TiBa2PoO6 (space group R-3, rhombohedral); HSE06; magnetization M 0.0 μB per atom
ordered K2Se0.25S0.75 (space group Pm-3m, cubic); PET-OMAD-S (machine-learned potential); E_f -1.1 eV per atom
Al4CuP3S2 (space group I-4m2, tetragonal); r2SCAN+rVV10; volume 20 Å3/atom
D022 Al3Ti (space group I4/mmm, tetragonal), [001] axis strained uniaxially by -0.8%; LDA; frequency of the lowest Γ-point optical mode (negative values denote imaginary frequencies) 206.5 1/cm
LuCdCI (space group P-3m1); r2SCAN+D4; decomposition energy ΔEd (compound minus competing phases) 301 meV/atom
β-Mg3As2 (space group P-3m1); PBEsol; frequency of the lowest Γ-point optical mode (negative values denote imaginary frequencies) 109.5 1/cm
ZnGaInO4 (space group R3m, rhombohedral), +1.5% biaxial (0001) strain at constant perpendicular cell length; PBE; energy difference ΔE with respect to the unstrained lattice 5.751 meV/atom; mean biaxial stress (tension positive) 4.891 GPa
CePdCdIn (space group F-43m); PBE; calculated energy gap 0.0 eV
rutile ZnF2, P = 8 GPa; PBEsol; frequency of the lowest Γ-point optical mode (negative values denote imaginary frequencies) -62.01 1/cm
ordered MoBTe0.5Se2.5 (space group P3m1, trigonal); r2SCAN+D4; me* 0.78 m_0
CuFeS2 (space group Fmm2); r²SCAN; ρ 4.09 g/cm³; decomposition energy ΔEd (compound minus competing phases) 78 meV/atom; energy of cohesion 4.08 eV per atom; vs measured: CuFeS2 (phase not stated): density = 4.2 g/cm³ (tetragonal)
Sc2LiO3 (space group C2/m, monoclinic); r2SCAN, from the optical spectrum; plasma frequency of the Drude term 4.12 eV
Hg4YRb (space group P6/mmm, hexagonal); r²SCAN; volume 30 Å3/atom
AlTi2ScC4 (space group Immm, orthorhombic); r²SCAN; ρ 4.32 g/cm³; energy of cohesion 6.45 eV per atom; D(EF) 0.36 per eV per atom
In2PdY (space group Cmcm, orthorhombic), wavelength: 633, thickness: 10; PBEsol, from the optical spectrum; plasma frequency of the Drude term 3.76 eV
Mg(CN)2 (space group P-43m); r²SCAN; volume 24 Å3/atom